| compound | space group | theory | result | measured |
|---|---|---|---|---|
| Ba2Ge3Te | Cmcm | r2SCAN+rVV10 | transport spin polarization (negative if minority spins dominate) 0.0 %; root mean square Fermi velocity 8.81 10⁵ m/s; lowest Drude plasma frequency in any crystal direction 0.44 eV; product of bulk resistivity and electron mean free path 31.3 10⁻¹⁶ Ω m²; resistivity times electron mean free path along the axis where the product is smallest 12.7 10⁻¹⁶ Ω m²; resistivity–mean free path product along the least favorable axis 888.4 10⁻¹⁶ Ω m² | - |
| boron nitride (BN) | P6_3/mmc, No. 194 | r2SCAN+rVV10 | crystallographic density Dx 2.17 g cm⁻³; energy relative to competing phases 14 meV per atom; cohesive energy 6.94 eV atom⁻¹ | density = 2.27 g/cm³ (h-BN), cohesive energy = 6.6 eV per atom (hexagonal) |